{"formula": "PbZnSSe", "sg": "P3m1", "xc": "PBE+D3(BJ)", "conventional cell volume (8 atoms) [Å³]": 201.9}
{"formula": "Pb4Si4Ge3C5", "sg": "Imm2", "xc": "vdW-DF2", "conventional cell volume [Å³]": 680.3, "number of atoms in the cell": 32}
{"formula": "W3Se3S2Te", "sg": "Cm", "xc": "rev-vdW-DF2", "conventional cell volume (18 atoms) [Å³]": 369.3, "volume per atom [Å³]": 20.52}
{"formula": "Mg2Si5N8", "sg": "Pmn2_1", "xc": "r²SCAN", "conventional cell volume [Å³]": 312.0, "number of atoms in the cell": 30}
{"formula": "Ta4WSi3 (tantalum tungsten silicide)", "sg": "I4/mcm", "xc": "r²SCAN", "conventional cell volume [Å³]": 495.0, "number of formula units Z": 4}
{"formula": "Fr3Rb2IO6", "sg": "C2/m", "xc": "r²SCAN", "conventional cell volume [Å³]": 533.3, "number of formula units Z": 2}
{"formula": "KNaOsO4", "sg": "I-4", "xc": "MACE-MPA-0 (machine-learned potential)", "remark": "doubtful: it relaxed to a cell whose proportions differ from the given one's by over 8%", "conventional cell volume (14 atoms) [Å³]": 292.3}
{"formula": "In6N5P", "sg": "Cm", "xc": "PET-OMat-S (machine-learned potential)", "conventional cell volume [Å³]": 421.5, "number of atoms in the cell": 24, "volume per atom [Å³]": 17.56}
{"formula": "NiSnTe3 (nickel tin telluride)", "sg": "P3", "xc": "r2SCAN+rVV10", "conventional cell volume [Å³]": 1636, "number of formula units Z": 12}
{"formula": "Mg5WIr6 intermetallic", "sg": "Immm", "xc": "r²SCAN", "conventional cell volume (24 atoms) [Å³]": 354.7, "volume per atom [Å³]": 14.78}
{"formula": "LuTiN2 (lutetium titanium nitride)", "sg": "R-3m", "xc": "PBEsol", "conventional cell volume (hexagonal axes) [Å³]": 131.1, "number of formula units Z": 3}
{"formula": "NaTlSb2S4", "sg": "C2", "xc": "r2SCAN+rVV10", "conventional cell volume [Å³]": 416.2, "number of formula units Z": 2, "volume per atom [Å³]": 26.01}
{"formula": "KNa3I4", "sg": "Cmmm", "xc": "PBEsol", "conventional cell volume [Å³]": 565.4, "number of atoms in the cell": 16}
{"formula": "K2GeAs2", "sg": "Ibam", "xc": "r²SCAN", "conventional cell volume (20 atoms) [Å³]": 617.6, "volume per atom [Å³]": 30.88}
{"formula": "zirconium(IV) carbonate", "sg": "C2/c", "xc": "r2SCAN+rVV10", "conventional cell volume [Å³]": 511.2, "number of atoms in the cell": 36}
{"formula": "Ba2Pt2Al", "sg": "R-3m", "xc": "PBEsol", "conventional cell volume (hexagonal axes, 15 atoms) [Å³]": 486.4, "volume per atom [Å³]": 32.43}
{"formula": "Ni2Ir4GaAl intermetallic", "sg": "P4/mmm", "xc": "LDA", "remark": "doubtful", "conventional cell volume (8 atoms) [Å³]": 101.1}
{"formula": "LaPd2", "sg": "I4/mmm", "xc": "r²SCAN", "conventional cell volume [Å³]": 257.2, "number of formula units Z": 4, "volume per atom [Å³]": 21.43}
{"formula": "Sn3SeTe2", "sg": "I4/mmm", "xc": "r²SCAN", "conventional cell volume [Å³]": 367.9, "number of atoms in the cell": 12}
{"formula": "CrSO6", "sg": "P4mm", "xc": "PET-OMAD-S (machine-learned potential)", "conventional cell volume (8 atoms) [Å³]": 105.6}
{"formula": "CoPdAs", "sg": "P4/nmm", "xc": "LDA", "conventional cell volume (6 atoms) [Å³]": 78.37, "volume per atom [Å³]": 13.06}
{"formula": "HfTa3Pt4Si4 (hafnium tantalum platinum silicide)", "sg": "Pm", "xc": "r2SCAN+SOC", "conventional cell volume [Å³]": 182.8, "number of formula units Z": 1}
{"formula": "Ba2SnBr3Cl3", "sg": "P212121", "xc": "HSEsol", "conventional cell volume [Å³]": 1065, "number of atoms in the cell": 36}
{"formula": "lithium arsenate", "sg": "Pmn2_1", "xc": "r2SCANh", "conventional cell volume [Å³]": 164.3, "number of formula units Z": 2}